GGA-PBEsol run on InSbS4 in Cmmm finished: unit-cell volume (12 atoms) = 280.8 Å³
DFT-LDA run on tetragonal Ca2MoInN in No. 123 (remark: doubtful) finished: unit-cell volume = 94.17 Å³, number of formula units Z = 1
r2SCANh run on trigonal ScGa35N36 in No. 156 finished: unit-cell volume (72 atoms) = 818.6 Å³
GGA-PBEsol run on tetragonal NiSi3P4 in No. 121 finished: unit-cell volume (16 atoms) = 276.0 Å³
HSE run on tetragonal CsRbK2Ca4Bi4 in No. 107 finished: unit-cell volume = 1032 Å³, number of formula units Z = 2
GGA-PBEsol run on InScO3 in Cm finished: unit-cell volume = 251.5 Å³, number of formula units Z = 4
HSE run on orthorhombic CdZn2HgSTe3 in No. 38 finished: unit-cell volume = 472.4 Å³, number of formula units Z = 2
rVV10 run on BiSAt in P21/m finished: unit-cell volume = 219.5 Å³, number of formula units Z = 2, volume per atom = 36.59 Å³
r²SCAN run on SrSi2 in R-3m finished: unit-cell volume (hexagonal axes, Z = 3) = 224.2 Å³
r²SCAN run on cubic Ba3CaBr8 in No. 215 finished: unit-cell volume = 444.6 Å³, number of formula units Z = 1, volume per atom = 37.05 Å³
GGA-PBEsol run on hexagonal TaMoC2 in No. 187 finished: unit-cell volume = 42.77 Å³, number of formula units Z = 1
GGA-PBEsol run on Ag2MgZrSeS3 in Pm finished: unit-cell volume = 167.8 Å³, number of atoms in the cell = 8
r²SCAN run on orthorhombic MoFeSi in No. 62 finished: unit-cell volume (12 atoms) = 156.6 Å³
r²SCAN run on monoclinic Ir3NiGeSi3 in No. 6 finished: unit-cell volume (8 atoms) = 113.1 Å³
PET-OMat-S (machine-learned potential) run on tetragonal Ti2VNi in No. 123 finished: unit-cell volume (Z = 1) = 57.13 Å³, volume per atom = 14.28 Å³
WC run on orthorhombic AgAu2In in No. 36 finished: unit-cell volume (Z = 4) = 293.0 Å³